First-principles data

* AuRhCo (P4/nmm): LDA (VWN) (remark: another spin order may be lower) M_tot per f.u. 1.90 Bohr magnetons